Computed values

r²SCAN+U+rVV10 gives Mn2CaO4 in I4_1/a, no. 88 a maximum local magnetic moment of 3.20 Bohr magnetons, a μ_0M of 0.00 T and a magnetic energy difference ΔE = E_other − E_FM (lowest-energy other order) of -36 meV per magnetic atom. Experimentally, Mn2CaO4 (orthorhombic, Pbcm) has an ordered moment of 3.6 μB (for Mn, 4.2 K).